DFT results

- ordered Ta0.5Nb0.5Se2 (No. 12): r2SCAN+rVV10 energy above hull 36 meV/atom, cohesive energy 5.26 eV/atom, states at Fermi level 0.58 per eV per atom, unenhanced Sommerfeld coefficient 4.11 mJ/(mol K²), density 7.39 g/cm³, formation energy with spin-orbit coupling -0.937 eV/atom
- Sr4Au3Bi (No. 139): DFT-r2SCAN energy above hull 80 meV/atom, cohesive energy 3.31 eV/atom, states at Fermi level 0.53 per eV per atom, unenhanced Sommerfeld coefficient 10.08 mJ/(mol K²), density 8.04 g/cm³, formation energy with spin-orbit coupling -0.828 eV/atom